Simulation summary

According to r2SCAN, beta-Al9Mn3Si has a unit-cell volume (26 atoms) of 370.2 Å³.
At the HSE06 level, TiGaB in P-6m2 shows a unit cell volume (Z = 1) of 36.22 Å³.
At the r2SCAN level, ScFe2MgN3 in Cm shows a conventional cell volume (14 atoms) of 157.4 Å³.
According to LDA, InYF6 in P4/mmm has a conventional cell volume of 147.8 Å³, a number of atoms in the cell of 8 and a volume per atom of 18.48 Å³.
According to r2SCAN, Y2Cu2In in C2/m has a unit-cell volume (10 atoms) of 213.7 Å³.
According to r2SCAN+rVV10, PuO4H2 in C2/m has a cell volume (Z = 2) of 154.6 Å³.
At the r2SCAN+SOC level, TaRu3 in Pm-3m shows a unit cell volume of 58.05 Å³ and a number of atoms in the cell of 4.
According to rev-vdW-DF2, Li3AsSe3S in Cm has a conventional cell volume of 370.4 Å³, a number of formula units Z of 2 and a volume per atom of 23.15 Å³.
At the PBEsol level, PdNa2GeO4 in P-3m1 shows a conventional cell volume (Z = 1) of 110.4 Å³ and a volume per atom of 13.80 Å³.
According to SevenNet-l3i5 (machine-learned potential), AlSc4AgSe8 in P-42m has a volume of the conventional unit cell (14 atoms) of 429.8 Å³.
According to PBE, Pb2SnS2Se in C2 has a cell volume of 333.0 Å³ and a number of atoms in the cell of 12.
According to r2SCAN, MgCo2Ge2 in I4/mmm has a cell volume V of 147.0 Å³, a number of formula units Z of 2 and a volume per atom of 14.70 Å³.
According to BEEF-vdW, RbLuTe2 in P63/mmc has a cell volume V (8 atoms) of 302.1 Å³.
At the r2SCAN+rVV10+SOC level, Bi2Ti6N in P-3m1 shows a cell volume (9 atoms) of 148.9 Å³.
At the r2SCAN+U level, PuBa2Cs3O6 in C2/m shows a unit cell volume (24 atoms) of 522.0 Å³ and a volume per atom of 21.75 Å³.
According to r2SCAN+rVV10, Cu2BaNaAs2 in P-3m1 has a cell volume V (Z = 1) of 132.0 Å³.